Compound & Method & Remark & Result \\
\hline
hexagonal MoS$_{2}$(0001)/YSF(0001) heterostructure & r2SCAN+rVV10 with HSE06 band edges & - & ΔE$_{v}$ (MoS$_{2}$ relative to YSF) 1.30 eV; ΔE$_{c}$ (MoS$_{2}$ relative to YSF) -0.789 eV \\
GaP(100)/SiO$_{2}$(001) [P4$_{1}$2$_{1}$2] heterostructure & r2SCAN+rVV10 with HSE06 band edges & - & ΔE$_{v}$ (GaP relative to SiO$_{2}$) 3.41 eV; ΔE$_{c}$ (GaP relative to SiO$_{2}$) -1.94 eV \\
P63/mmc WS2(0001) on P-4m2 Si3Ge(112) [diamond structure (110)] & r2SCAN+rVV10 with HSE06 band edges & - & ΔE$_{v}$ (WS$_{2}$ relative to Si$_{3}$Ge) -0.13 eV; ΔE$_{c}$ (WS$_{2}$ relative to Si$_{3}$Ge) 0.55 eV \\
Pm-3m SrTiO3(100) on Fm-3m YN(100) & r2SCAN+rVV10 with HSE06 band edges & - & ΔE$_{v}$ (SrTiO$_{3}$ relative to YN) -1.66 eV; ΔE$_{c}$ (SrTiO$_{3}$ relative to YN) 0.61 eV \\
rhombohedral Ga$_{2}$O$_{3}$(01-12)/BeS(110) heterostructure & r2SCAN+rVV10 with HSE06 band edges & - & ΔE$_{v}$ (Ga$_{2}$O$_{3}$ relative to BeS) -2.42 eV; ΔE$_{c}$ (Ga$_{2}$O$_{3}$ relative to BeS) -1.86 eV \\
I-4 ZnIn2Se4(100) on I4/mmm K2MgH4(001) & r2SCAN+rVV10 with HSE06 band edges & - & ΔE$_{v}$ (ZnIn$_{2}$Se$_{4}$ relative to K$_{2}$MgH$_{4}$) -1.68 eV; ΔE$_{c}$ (ZnIn$_{2}$Se$_{4}$ relative to K$_{2}$MgH$_{4}$) -4.47 eV \\
R-3m CaCN2(01-12) on Fm-3m PbTe(110) & r2SCAN+rVV10 with HSE06 band edges & - & ΔE$_{v}$ (CaCN$_{2}$ relative to PbTe) -1.23 eV; ΔE$_{c}$ (CaCN$_{2}$ relative to PbTe) 3.24 eV \\
Li$_{2}$PdO$_{2}$(001)/BaO(100) heterostructure & r2SCAN+rVV10 with HSE06 band edges & - & ΔE$_{v}$ (Li$_{2}$PdO$_{2}$ relative to BaO) -0.24 eV; ΔE$_{c}$ (Li$_{2}$PdO$_{2}$ relative to BaO) -0.22 eV \\
YF$_{3}$(010)/CuInS$_{2}$(110) heterostructure & r2SCAN+rVV10 with HSE06 band edges & - & ΔE$_{v}$ (YF$_{3}$ relative to CuInS$_{2}$) -5.35 eV; ΔE$_{c}$ (YF$_{3}$ relative to CuInS$_{2}$) 3.78 eV \\
WSe$_{2}$(0001)/Nd$_{2}$O$_{2}$Se(0001) heterostructure & r2SCAN+rVV10 with HSE06 band edges & 4f levels left out & ΔE$_{v}$ (WSe$_{2}$ relative to Nd$_{2}$O$_{2}$Se) -0.450 eV; ΔE$_{c}$ (WSe$_{2}$ relative to Nd$_{2}$O$_{2}$Se) -2.02 eV \\
Nb$_{2}$O$_{5}$(100)/GeF$_{2}$(100) heterostructure & r2SCAN+rVV10 with HSE06 band edges & - & ΔE$_{v}$ (Nb$_{2}$O$_{5}$ relative to GeF$_{2}$) -2.43 eV; ΔE$_{c}$ (Nb$_{2}$O$_{5}$ relative to GeF$_{2}$) -3.46 eV \\
ZrSiO$_{4}$(100)/ZnSnAs$_{2}$(101) heterostructure & r2SCAN+rVV10 with HSE06 band edges & - & ΔE$_{v}$ (ZrSiO$_{4}$ relative to ZnSnAs$_{2}$) -4.23 eV; ΔE$_{c}$ (ZrSiO$_{4}$ relative to ZnSnAs$_{2}$) 1.61 eV \\
AlGaN$_{2}$(010) [wurtzite (10-10)]/Nd$_{2}$O$_{2}$Se(01-11) heterostructure & r2SCAN+rVV10 with HSE06 band edges & 4f levels left out & ΔE$_{v}$ (AlGaN$_{2}$ relative to Nd$_{2}$O$_{2}$Se) -1.21 eV; ΔE$_{c}$ (AlGaN$_{2}$ relative to Nd$_{2}$O$_{2}$Se) 0.20 eV \\
CuBr(110)/InP(110) heterostructure & r2SCAN+rVV10 with dielectric-dependent hybrid r2SCAN band edges & not checked against measurements & ΔE$_{v}$ (CuBr relative to InP) -0.25 eV; ΔE$_{c}$ (CuBr relative to InP) 0.89 eV \\
Ca$_{2}$Sn(101)/KErTe$_{2}$(10-14) heterostructure & r2SCAN+rVV10 with HSE06 band edges & 4f levels left out & ΔE$_{v}$ (Ca$_{2}$Sn relative to KErTe$_{2}$) 1.11 eV; ΔE$_{c}$ (Ca$_{2}$Sn relative to KErTe$_{2}$) -0.160 eV \\
KNbO$_{3}$(010)/Si(100) heterostructure & r2SCAN+rVV10 with HSE06 band edges & - & ΔE$_{v}$ (KNbO$_{3}$ relative to Si) -3.15 eV; ΔE$_{c}$ (KNbO$_{3}$ relative to Si) -0.975 eV \\
AgTcO$_{4}$(001)/HfO$_{2}$(010) [Pbca] heterostructure & r2SCAN+rVV10 with HSE06 band edges & - & ΔE$_{v}$ (AgTcO$_{4}$ relative to HfO$_{2}$) 0.381 eV; ΔE$_{c}$ (AgTcO$_{4}$ relative to HfO$_{2}$) -3.11 eV \\
LiOH(001)/Ba$_{2}$ZrS$_{4}$(001) heterostructure & r2SCAN+rVV10 with HSE06 band edges & - & ΔE$_{v}$ (LiOH relative to Ba$_{2}$ZrS$_{4}$) -2.19 eV; ΔE$_{c}$ (LiOH relative to Ba$_{2}$ZrS$_{4}$) 2.63 eV \\
Ba$_{3}$SiO$_{5}$(001)/Ba$_{4}$Sb$_{2}$O(001) heterostructure & r2SCAN+rVV10 with HSE06 band edges & - & ΔE$_{v}$ (Ba$_{3}$SiO$_{5}$ relative to Ba$_{4}$Sb$_{2}$O) -1.48 eV; ΔE$_{c}$ (Ba$_{3}$SiO$_{5}$ relative to Ba$_{4}$Sb$_{2}$O) 2.50 eV \\
Cmce BaSiN2(010) on F-43m AlSb(110) & r2SCAN+rVV10 with HSE06 band edges & - & ΔE$_{v}$ (BaSiN$_{2}$ relative to AlSb) 0.57 eV; ΔE$_{c}$ (BaSiN$_{2}$ relative to AlSb) 3.15 eV \\
AgAlSe$_{2}$(101)/AgGaSe$_{2}$(101) heterostructure & HSE & not checked against measurements & ΔE$_{v}$ (AgAlSe$_{2}$ relative to AgGaSe$_{2}$) -0.30 eV; ΔE$_{c}$ (AgAlSe$_{2}$ relative to AgGaSe$_{2}$) 0.61 eV \\
hexagonal MoTe$_{2}$(0001)/SrCO$_{3}$(001) heterostructure & r2SCAN+rVV10 with HSE06 band edges & - & ΔE$_{v}$ (MoTe$_{2}$ relative to SrCO$_{3}$) 1.26 eV; ΔE$_{c}$ (MoTe$_{2}$ relative to SrCO$_{3}$) -3.93 eV \\
PbTe(111)/hexagonal MoTe$_{2}$(0001) heterostructure & r2SCAN+rVV10 with HSE06 band edges & - & ΔE$_{v}$ (PbTe relative to MoTe$_{2}$) 0.730 eV \\
TiO$_{2}$(101) [I4$_{1}$/amd]/TlErS$_{2}$(0001) heterostructure & r2SCAN+rVV10 with HSE06 band edges & 4f levels left out & ΔE$_{v}$ (TiO$_{2}$ relative to TlErS$_{2}$) -3.55 eV; ΔE$_{c}$ (TiO$_{2}$ relative to TlErS$_{2}$) -1.77 eV \\